Calculated properties

Formula, Symmetry, Case, Theory, Longitudinal speed of sound in a polycrystal [km/s], Transverse speed of sound in a polycrystal [km/s], Elastic Debye temperature [K]
GeRu2Zr, Fm-3m, -, r2SCAN, 6.061, 3.263, 437.4
Mn4TaZr, F-43m, -, SevenNet-l3i5 (machine-learned potential), 4.796, 1.833, 256.9
Co2Pt2Ni3, C2/m, -, r2SCAN, 5.101, 2.653, 384.5
Cd5GaMn2, Pbam, constrained to the Mn2Zn5Ga lattice, PBEsol, 6.103, 2.908, 412.6